Simulation summary

Formula & Symmetry & Theory & Remark & Result \\
\hline
rock salt LaS & Fm-3m & PBE & - & unit cell volume 203.1 Å³; number of formula units Z 4 \\
Pd7Sn & Fm-3m & r2SCAN & - & unit cell volume 495.7 Å³; number of formula units Z 4; volume per atom 15.49 Å³ \\
AuCoFe2 & P4/mmm & SevenNet-l3i5 (machine-learned potential) & doubtful: it relaxed to a cell whose proportions differ from the given one's by over 8% & unit cell volume 54.02 Å³; number of atoms in the cell 4; volume per atom 13.51 Å³ \\
Au3Cu7Pt2Y & Imm2 & r2SCAN & - & unit cell volume 383.0 Å³; number of formula units Z 2 \\
BaBr4CsNa & P2_1/m & r²SCAN+rVV10 & - & unit cell volume (14 atoms) 532.0 Å³ \\
AlGaP2 & P3m1 & PBE & - & unit cell volume 83.62 Å³; number of formula units Z 1 \\
hexagonal Laves phase Co3GeMn2 & - & PBE & - & unit cell volume 151.9 Å³; number of formula units Z 2; volume per atom 12.66 Å³ \\
As3Ga5N2 & C2 & PET-OMat-S (machine-learned potential) & - & unit cell volume 360.1 Å³; number of atoms in the cell 20 \\
A15 PdV3 & Pm-3n & SevenNet-0 (machine-learned potential) & - & unit cell volume (8 atoms) 111.8 Å³; volume per atom 13.98 Å³ \\
HLuO2 & P6_3mc & r²SCAN+D4 & - & unit cell volume (Z = 2) 80.48 Å³; volume per atom 10.06 Å³ \\
Cd5Se2Te3 & Cm & PBE & - & unit cell volume 670.8 Å³; number of formula units Z 2 \\
Sc3SiC & Pm-3m & MACE-MPA-0 (machine-learned potential) & - & unit cell volume 86.12 Å³; number of atoms in the cell 5 \\
CoTa5 & Cmmm & r2SCAN & - & unit cell volume (Z = 10) 1018 Å³ \\
Be2CdSe4Zn & Amm2 & PET-MAD-S 1.6 (machine-learned potential) & - & unit cell volume (16 atoms) 339.1 Å³ \\
AlIn2P3 & P3m1 & GFN1-xTB (tight binding) & - & unit cell volume (Z = 1) 147.7 Å³ \\
AgCu2Ir & Pmmm & vdW-DF3-opt2 & - & unit cell volume 54.93 Å³; number of atoms in the cell 4 \\
VGa3 & I4/mmm & r2SCAN & - & unit cell volume 115.0 Å³; number of atoms in the cell 8 \\
AsBi3S3Te3 & Pm & r²SCAN+D3(BJ)-ATM & - & unit cell volume (10 atoms) 292.9 Å³ \\
LaO4Ta & I4_1/a & r²SCAN+D3(BJ)-ATM & - & unit cell volume 336.8 Å³; number of formula units Z 4; volume per atom 14.03 Å³ \\
GeHfSe4 & I4_1/a & HSE12s & - & unit cell volume 539.4 Å³; number of formula units Z 4 \\
GeHf2O8Sn & Pmmn & r2SCAN & - & unit cell volume 278.2 Å³; number of formula units Z 2 \\
ZnSnPAs & R3m & PET-OMAD-S (machine-learned potential) & - & unit cell volume (hexagonal axes, 12 atoms) 282.7 Å³ \\
BaCuGaSr & R3m & HSE06 & - & unit cell volume (hexagonal axes, 12 atoms) 447.4 Å³ \\
CoNiO4Pd2 & P2/m & PBEsol & - & unit cell volume (8 atoms) 82.09 Å³ \\